Formula; Symmetry; Functional; Result
GaY3S; Cmcm; r²SCAN+rVV10; "cell volume V 496.6 Å³; number of atoms in the cell 20"
ZrSeTe; I212121; r²SCAN; "cell volume V (12 atoms) 456.2 Å³; volume per atom 38.02 Å³"
ScCuTeS; P3m1; r²SCAN+rVV10; cell volume V (4 atoms) 88.44 Å³
Sr39NdCu15HgO64; P1; r²SCAN+U; "cell volume V 1710 Å³; number of formula units Z 1; volume per atom 14.25 Å³"